Task: estimate the r2SCAN result for monoclinic Ca3MgNi [C2/m, No. 12].
Answer: mean atomic volume 30.9 Å³/atom

Q: What does r2SCAN+rVV10 give for Rb4GeBr6 [R-3c]?
A: The Rb 4p orbital occupancy per atom is 6.0, the occupied Rb 4p band center relative to the valence band maximum is -9.83 eV, the Ge 4s orbital occupancy per atom is 1.9, the occupied Ge 4s band center relative to the valence band maximum is -5.93 eV, the Ge 4p orbital occupancy per atom is 1.6 and the Br 4p orbital occupancy per atom is 5.6.

Q: What does r2SCAN+rVV10 give for Rb2PaUS6 [Fm-3m]?
A: The single-crystal elastic constant C11 is 160 GPa, the single-crystal elastic constant C12 is 22.8 GPa and the single-crystal elastic constant C44 is 20.9 GPa.

Q: What does r2SCAN give for Sr2La6Cu3IrO16 [C2/m]?
A: The mean atomic volume is 13.7 Å³/atom.

Task: estimate the r2SCAN result for cubic Ba4In10Sn13 [I-43m, No. 217].
Answer: frequency of the lowest-lying optical mode 19 cm-1, frequency of the highest optical mode at q = 0 neglecting LO–TO splitting 184 cm-1 and in-phase vibration frequency of Ba and its periodic replicas 36 cm-1

Task: estimate the r2SCAN result for tetragonal HfMnRh4Zn2 [P4/mmm, No. 123].
Answer: largest sphere-integrated spin magnetic moment 3.86 μB

Experiment gives unstrained La2O3 (P-3m1) an electronic permittivity of 4 (refractive index squared) and a refractive index of 2.03 (at 589 nm).
Task: estimate the PBEsol+D3(BJ) result for hexagonal La2O3 [P-3m1] (+3% uniaxial strain along [11-20]).
Answer: minimum optical phonon frequency ω_min at the Γ point (imaginary modes negative) 108.5 cm-1, mean electronic dielectric constant ε∞ 4.925 and directionally averaged long-wavelength refractive index 2.219

Q: What does HSE06 give for orthorhombic BiIn2O8W [Cmmm, No. 65] (remark: without LO-TO splitting)?
A: The highest phonon wavenumber at q = 0 (without LO–TO splitting) is 834 cm-1.